When the N–vacancy complex (N_O–V_In) in InGaZnO₄ (IGZO) (P2/m, no. 10) (alloy with ordered site occupancy) is calculated with DFT-HSE06 (remark: the host may rearrange around v_In(0)), the binding energy (positive if they attract) (N_O(+1) + v_In(0) → N_O–v_In(+1)) is 5.03 eV and the binding energy (positive if they attract) (N_O(0) + v_In(0) → N_O–v_In(0)) is 3.17 eV.